| Formula | Symmetry | Method | Magnetic moment [μB per formula unit] |
|---|---|---|---|
| KPbSb | Pnma | DFT-r2SCAN | 0.00 |